Computed values

Within DFT-LDA, intermetallic LaPt<sub>4</sub>Al<sub>3</sub> (space group R-3m) is found to have a cell volume V (hexagonal axes, Z = 3) of 410.4 Å³ and a volume per atom of 17.10 Å³.
Within DFT (PBEsol), Cu4AlGa2BS8 (space group C2) is found to have a cell volume V of 545.3 Å³ and a number of atoms in the cell of 32.